{"compound": "AlSiP3", "space_group": "Pnma", "method": "r2SCAN, quasi-harmonic to first order, at constant pressure, with the electrons' part, if any", "heat capacity at constant pressure at 300 K by r2SCAN [J/(mol K)]": 103.5}
{"compound": "KNa4Ca4V4O16F", "space_group": "I-4", "method": "r2SCAN, quasi-harmonic to first order, at constant pressure, with the electrons' part, if any", "heat capacity at constant pressure at 300 K by r2SCAN [J/(mol K)]": 600}
{"compound": "Re2Al3Si", "space_group": "P4mm", "method": "r2SCAN, quasi-harmonic to first order, at constant pressure, with the electrons' part, if any", "heat capacity at constant pressure at 300 K by r2SCAN [J/(mol K)]": 134.4}
{"compound": "Y5Ru2O12", "space_group": "C2/m", "method": "r2SCAN, quasi-harmonic to first order, at constant pressure, with the electrons' part, if any", "heat capacity at constant pressure at 300 K by r2SCAN [J/(mol K)]": 372}
{"compound": "Ag4Zn", "space_group": "I4/m", "method": "r2SCAN, quasi-harmonic to first order, at constant pressure, with the electrons' part, if any", "heat capacity at constant pressure at 300 K by r2SCAN [J/(mol K)]": 129.0}
{"compound": "OsB", "space_group": "P-6m2", "method": "r2SCAN, quasi-harmonic to first order, at constant pressure, with the electrons' part, if any", "heat capacity at constant pressure at 300 K by r2SCAN [J/(mol K)]": 37.2}
{"compound": "BaMg2Si2O7", "space_group": "Pnma", "method": "r2SCAN, quasi-harmonic to first order, at constant pressure, with the electrons' part, if any", "heat capacity at constant pressure at 300 K by r2SCAN [J/(mol K)]": 210}
{"compound": "Ag2Sc3AsTe4", "space_group": "R-3m", "method": "r2SCAN+rVV10, quasi-harmonic to first order, at constant pressure, with the electrons' part, if any", "heat capacity at constant pressure at 300 K by r2SCAN [J/(mol K)]": 244}
{"compound": "Ba5Bi3", "space_group": "P63/mcm", "method": "r2SCAN+rVV10, quasi-harmonic to first order, at constant pressure, with the electrons' part, if any", "heat capacity at constant pressure at 300 K by r2SCAN [J/(mol K)]": 203.2}
{"compound": "SbICl2", "space_group": "Pnma", "method": "r2SCAN+rVV10, quasi-harmonic to first order, at constant pressure, with the electrons' part, if any", "heat capacity at constant pressure at 300 K by r2SCAN [J/(mol K)]": 101.2}
{"compound": "Na5Nd3Bi2O10", "space_group": "P-1", "method": "r2SCAN+rVV10, quasi-harmonic to first order, at constant pressure, with the electrons' part, if any", "heat capacity at constant pressure at 300 K by r2SCAN [J/(mol K)]": 436}
{"compound": "AlHf3N2", "space_group": "P63/mmc", "method": "r2SCAN, quasi-harmonic to first order, at constant pressure, with the electrons' part, if any", "heat capacity at constant pressure at 300 K by r2SCAN [J/(mol K)]": 127.8}
{"compound": "Ta4Os2C", "space_group": "Fd-3m", "method": "r2SCAN, quasi-harmonic to first order, at constant pressure, with the electrons' part, if any", "heat capacity at constant pressure at 300 K by r2SCAN [J/(mol K)]": 163.1}
{"compound": "Na6ZnO4", "space_group": "P63mc", "method": "r2SCAN, quasi-harmonic to first order, at constant pressure, with the electrons' part, if any", "heat capacity at constant pressure at 300 K by r2SCAN [J/(mol K)]": 246}
{"compound": "Fe3AlH", "space_group": "Pm-3m", "method": "r2SCAN, quasi-harmonic to first order, at constant pressure, with the electrons' part, if any", "heat capacity at constant pressure at 300 K by r2SCAN [J/(mol K)]": 98.5}
{"compound": "V2CrMnSi", "space_group": "R3m", "method": "r2SCAN, quasi-harmonic to first order, at constant pressure, with the electrons' part, if any", "heat capacity at constant pressure at 300 K by r2SCAN [J/(mol K)]": 110.0}
{"compound": "warwickite MgGaO(BO3)", "method": "r2SCAN, quasi-harmonic to first order, at constant pressure, with the electrons' part, if any", "heat capacity at constant pressure at 300 K by r2SCAN [J/(mol K)]": 115.5}
{"compound": "In2AlN3", "space_group": "Cmc21", "method": "r2SCAN, quasi-harmonic to first order, at constant pressure, with the electrons' part, if any", "heat capacity at constant pressure at 300 K by r2SCAN [J/(mol K)]": 108.6}
{"compound": "Sc2WO6", "space_group": "P42/mnm", "method": "r2SCAN, quasi-harmonic to first order, at constant pressure, with the electrons' part, if any", "heat capacity at constant pressure at 300 K by r2SCAN [J/(mol K)]": 170.1}
{"compound": "Be4SiO6", "space_group": "C222", "method": "r2SCAN, quasi-harmonic to first order, at constant pressure, with the electrons' part, if any", "heat capacity at constant pressure at 300 K by r2SCAN [J/(mol K)]": 147}
{"compound": "FeCo3", "space_group": "Pm-3m", "method": "r2SCAN, quasi-harmonic to first order, at constant pressure, with the electrons' part, if any", "heat capacity at constant pressure at 300 K by r2SCAN [J/(mol K)]": 95.2}
{"compound": "Y2WO6", "space_group": "P212121", "method": "r2SCAN, quasi-harmonic to first order, at constant pressure, with the electrons' part, if any", "heat capacity at constant pressure at 300 K by r2SCAN [J/(mol K)]": 173.7}
{"compound": "CaNiO2", "space_group": "R-3m", "method": "r2SCAN, quasi-harmonic to first order, at constant pressure, with the electrons' part, if any", "heat capacity at constant pressure at 300 K by r2SCAN [J/(mol K)]": 83.6}
{"compound": "AuGaO2", "space_group": "R-3m", "method": "r2SCAN, quasi-harmonic to first order, at constant pressure, with the electrons' part, if any", "heat capacity at constant pressure at 300 K by r2SCAN [J/(mol K)]": 80.4}